First-principles data

Calculations on manganese sulfite (R-3, #148) with r2SCAN+U yield an E(lowest collinear) − E(spin spiral) of 0.0 meV per magnetic atom, a canting angle from collinear alignment of the spin spiral's closest spins that rotate relative to each other of 0.00 ° and a spin-spiral twist rate q of 0 ° per nm.
With r2SCAN with HSE06 band edges, we obtain for substitutional carbon on the oxygen site (C_O) in β-barium orthotitanate (Wyck. 4e, frac. coords 0.14 0.68 0.64, defect's lowest-energy growth limit) (remark: further charges may be stable) a formation energy (charge 0, Fermi level at VBM) of 3.84 eV and a formation energy (charge -1, Fermi level at VBM) of 7.15 eV.
With r²SCAN, we obtain for Zr4IrCu (I422, #97) a first-neighbor distance r(Ir–Cu) of 2.67 Å and a first-neighbor distance r(Zr–Cu) of 2.81 Å.
With r²SCAN, we obtain for Sr4Pt3Cu (Pmm2, #25) an incompressibility of 49 GPa.
With r²SCAN, we obtain for SrLaGa2 (P21/m, #11) a second-order elastic constant C44 of 34.0 GPa, a second-order elastic constant C55 of 18.9 GPa, a second-order elastic constant C66 of 25.1 GPa, a second-order elastic constant C15 of -5.4 GPa, a second-order elastic constant C25 of -0.9 GPa and a second-order elastic constant C35 of 1.8 GPa.
With r2SCAN+rVV10, we obtain for a neutral gallium monovacancy (V_Ga) in Ga4AlSb5 (R3m, #160) (3a site (0, 0, 0.6), Ga-rich conditions) a defect formation enthalpy ΔHf of 2.23 eV.
With r2SCAN shifted to the HSE06 gap, we obtain for Mg7SCl12 (R-3, #148) an optical absorption edge at 1 μm⁻¹ (direct transitions only) of 6.27 eV, a theoretical excess of the optical onset over the energy gap of 0.14 eV, an optical absorption edge at 10 μm⁻¹ (direct transitions only) of 6.82 eV, an α at 589 nm (direct transitions only) of 0.00 per μm and a limiting efficiency of a 0.5-micrometre-thick solar cell based on the direct absorption spectrum of 0.0 %.
With r²SCAN, we obtain for TaPd2Cu (Pmmn, #59) an absorption cross section per unit volume of a small sphere in water from 400 to 700 nm of 10 μm²/μm³ and an absorption cross section per unit volume of a small sphere in water from 700 to 1350 nm of 4.0 μm²/μm³.
Calculations on TlScSeS (R3m) with r2SCAN+rVV10 yield an average Bader charge of Tl of 0.58 e, an average Bader charge of Sc of 1.84 e, an average Bader charge of Se of -1.16 e and an average Bader charge of S of -1.26 e.
With r²SCAN, we obtain for HfFe3B2 (P6/mmm, #191) a reflectance (λ = 450 nm) of 45 %, a reflectance (λ = 550 nm) of 56 %, a reflectance (λ = 633 nm) of 58 % and a reflectance (λ = 650 nm) of 58 %.
With r2SCAN+rVV10, we obtain for the Th(111) (Fm-3m)/BaZnO2(0001) (P3121) interface (remark: this method failed a lab check: work of separation) a work of separation of 2.62 J m⁻².
Calculations on VPd5Ag2 (I4/mmm, #139) with r²SCAN (remark: metallic, and in good metals electrons carry most of the heat) yield a Pugh's ductility index (B/G) of 2.75, a longitudinal sound velocity vL of 4.64 km/s, a shear sound velocity of 2.29 km/s, an average sound speed v_avg of 2.57 km/s, a T_Debye of 309 K and a minimal lattice thermal conductivity (k_min) of 0.83 W m-1 K-1.